r2SCAN+rVV10 predicts that (C4H10N2)(C6H6O2) in P-1 has a field gradient Vzz (O) of 14.7 ×10²¹ V/m², a field gradient's asymmetry (O) of 0.53, a quadrupole coupling size (O) of 9.10 MHz, a highest NQR line (O) of 2.60 MHz, a field gradient Vzz (N) of -8.86 ×10²¹ V/m² and a field gradient's asymmetry (N) of 0.22.
HSE06+D3(BJ) gives SnPt2S2Se4 in P3m1 (remark: doubtful: it includes the strain energy of another functional's geometry) a formation energy of -0.5 eV per atom.
DFT (r2SCAN) gives Ni₁₂Yb₂As₇ in P-6, hexagonal a nearest neighbours (Ni–As) of 2.25 Å and a nearest neighbours (Yb–As) of 2.92 Å.
DFT (r2SCAN) predicts that RuW2N3 in Cm has an electron-phonon coupling constant λ of 0.581 and an electrons' mean free path at 300 K of 3.781 nm.
DFT (r2SCAN) gives In₄Ni₄Y₃ in Immm, orthorhombic a colour CIELAB (L*) of 79, a colour CIELAB (a*) of 0.00, a colour CIELAB (b*) of -2 and a colour CIELAB (C*) of 2.
r2SCAN+rVV10 gives the Rh(111)/YVO₄(100) interface a spacing of 1.95 Å.
DFT (r2SCAN) gives BiSnCaBa in Pmmm, orthorhombic a volume of 34 Å³ per atom.
DFT (r2SCAN) gives Al₆CuRu₁₆Mn₆V₂Si in Fm-3m, cubic a density of 9.15 g/cm³, an energy above competing phases of 27 meV/atom, a cohesive energy of 5.46 eV/atom and a states at Fermi level of 0.37 per eV per atom.
DFT (r2SCAN) gives Sr3Cu2IrO9 in P-3m1 a states at the Fermi level per eV per atom of its element (Sr 4d) of 0.020, a states at the Fermi level per eV per atom of its element (Cu 3d) of 0.13, a states at the Fermi level per eV per atom of its element (Ir 5d) of 0.70 and a states at the Fermi level per eV per atom of its element (O 2p) of 0.17.
DFT (r2SCAN) gives BeMgO₂ in Pna2₁, orthorhombic (300 K) a frequency below which heat is carried (50%) of 110 cm-1 and a frequency below which heat is carried (90%) of 319 cm-1.
r2SCAN+U gives V₂SiO₄ in Pnma, orthorhombic an electron density of states mass of 0.50 m_e, an effective density of conduction states at 300 K of 8.8e+18 per cm³, a distance to the next conduction band of its spin of 0.95 eV, a hole mass of 12 m_e, a hole density of states mass of 8.8 m_e and an effective density of valence states at 300 K of 6.5e+20 per cm³.
DFT (r2SCAN) gives kuksite (Pb₃Zn₃TeO₁₄P₂) a largest shear thickness coupling k2 of 4.3 %, a largest clamped film e31f of 0.88 C/m² and a largest harvesting figure of 3.9 GPa.
r2SCAN shifted to the HSE06 gap + spin-orbit coupling gives Tl3SbBr6 in P42/m a refractive index at 589 nm (across c) of 2.72 and a refractive index at 589 nm (along c) of 2.65.
rVV10 gives C₁₈H₄Cl₄As₄S₄ in P-1, triclinic (uniaxially strained by +3% along [001]) a volume of 16 Å³ per atom.
r2SCAN with HSE06 band edges predicts that a vacant C site in Cs₂C₂O₄ in P2₁/c, monoclinic (atomic position 4e: 0.33, 0.61, 0.67) (remark: further charges may be stable) has a unpaired electrons (charge +1) of 1, a unpaired electrons (charge 0) of 0.00, a unpaired electrons (charge -1) of 1 and a unpaired electrons (charge -2) of 0.00.
r2SCAN+rVV10 gives Rb5PtAs2 in P63/mmc a states at the Fermi level per eV per atom of its element (Pt 5d) of 0.56, a states at the Fermi level per eV per atom of its element (As 4s) of 0.003 and a states at the Fermi level per eV per atom of its element (As 4p) of 0.61.